crystal  space group  functional  result
monoclinic Cr3Se4  C2/m  LDA  cell volume V 252.7 Å³; number of atoms in the cell 14
Si₄Ti₃Zr  Pm, no. 6  LDA  unit-cell volume 119.8 Å³; number of formula units Z 1
IrV  Pm3̄m, no. 221  SCAN  conventional cell volume 27.75 Å³; number of formula units Z 1
Hf4NbSe5Te5  P3m1  rev-vdW-DF2  unit cell volume 400.2 Å³; number of atoms in the cell 15; volume per atom 26.68 Å³
Co₂Fe₃Mn₃Pd₂  P4mm, no. 99  BEEF-vdW  conventional cell volume 130.5 Å³; number of atoms in the cell 10
Al₆CrHf  P4/mmm, no. 123  MACE-MPA-0 (machine-learned potential)  cell volume (Z = 1) 125.7 Å³; volume per atom 15.72 Å³
As₃Ga₃InP  R3m, no. 160  r²SCAN  cell volume (hexagonal axes) 564.1 Å³; number of formula units Z 3; volume per atom 23.51 Å³
Li₄N₂O  Imm2, no. 44  r²SCAN  cell volume V (Z = 4) 260.7 Å³
Mo₃Pb  Pm3̄n, no. 223  PBEsol  cell volume V 134.4 Å³; number of formula units Z 2
LaRhGe2  Cmcm  r²SCAN  cell volume V (16 atoms) 330.9 Å³; volume per atom 20.68 Å³
AsAu₂GaSe₄  I4̄, no. 82  r²SCAN  unit cell volume (Z = 2) 415.7 Å³
AuNb₃  Pm3̄n, no. 223  vdW-DF3-opt2  cell volume 140.6 Å³; number of atoms in the cell 8; volume per atom 17.57 Å³